Formula & Symmetry & Case & Functional & Result \\
\hline
copper chromium titanium sulfide (Cu₂Cr₃TiS₈) & R-3m & at 600 K & r²SCAN & cubic forces at classical thermal displacements percent of harmonic 26; four phonon percent of heat carrying phonons scattering 16; tunnelling percent of conductivity 7 \\
calcium copper rhodium oxide (Ca₂CuRh₃O₈) & Cm & at 300 K & r²SCAN & cubic forces at classical thermal displacements percent of harmonic 17; four phonon percent of heat carrying phonons scattering 5; tunnelling percent of conductivity 2 \\
manganese tin oxide (MnSnO₃) & R3c & at 300 K & r²SCAN+U & cubic forces at classical thermal displacements percent of harmonic 15; four phonon percent of heat carrying phonons scattering 6; tunnelling percent of conductivity 3 \\
lanthanum magnesium palladium oxide (La₂MgPdO₆) & R-3 & at 300 K & r²SCAN & cubic forces at classical thermal displacements percent of harmonic 14; four phonon percent of heat carrying phonons scattering 31; tunnelling percent of conductivity 24 \\
Hg2CdTe3 & Cc & at 300 K & r²SCAN+rVV10 & cubic forces at classical thermal displacements percent of harmonic 26; four phonon percent of heat carrying phonons scattering 43 \\
BaP2O6 & P21/c & at 600 K & r²SCAN & cubic forces at classical thermal displacements percent of harmonic 18 \\
TaVO4 & P21/c & at 600 K & r²SCAN+U & cubic forces at classical thermal displacements percent of harmonic 22; four phonon percent of heat carrying phonons scattering 15; tunnelling percent of conductivity 13 \\
magnesium tungsten oxide (MgWO₄) & P2/c & at 600 K & r²SCAN & cubic forces at classical thermal displacements percent of harmonic 20; four phonon percent of heat carrying phonons scattering 11; tunnelling percent of conductivity 15 \\